First-principles data

| formula | space group | functional | remark | result |
|---|---|---|---|---|
| tetragonal In₂Ga₂AsSb₃ | P4mm, no. 99 | AM05 | doubtful: it includes the strain energy of another functional's geometry | ΔH_f 0.1 eV per atom |
| triclinic C₃₂H₁₆Cl₂N₈Sn | P-1, no. 2 | r2SCAN+rVV10 | - | ⟨q_Bader⟩(Sn) 2.39 e; ⟨q_Bader⟩(C) 0.27 e; ⟨q_Bader⟩(N) -1.35 e; ⟨q_Bader⟩(H) 0.07 e; ⟨q_Bader⟩(Cl) -0.68 e |